Task: estimate the r2SCAN meta-GGA result for the 57Fe Mössbauer spectrum of FePTe (#14).
Answer: Fe isomer shift relative to α-Fe 0.20 mm/s, quadrupolar splitting for Fe 0.73 mm/s, electric field gradient (EFG) Vzz at iron nuclei 4.02 ×10²¹ V/m² and asymmetry parameter of the electric field gradient at Fe 0.74

Task: estimate the HSE06+BSE result for WMoO6 (#160) (-1% biaxial strain in the (0001) plane).
Answer: electron–hole binding energy of the lowest direct excitonic state 0.559 eV and real part of the complex refractive index at 589 nm with excitonic effects 2.429